Within SevenNet-l3i5 (machine-learned potential), Th4AsP3Te4 (I-42m) (remark: doubtful: the cell and its end members may not have kept one structure) is found to have an energy of mixing from ThAsTe and ThPTe in the P4/nmm structure of -2.631 meV/atom.